* Zr3O in Cmmm, no. 65: r²SCAN 300 K resistivity of 8-nm-wide square nanowires calculated with the r²SCAN functional 27.4 μΩ-cm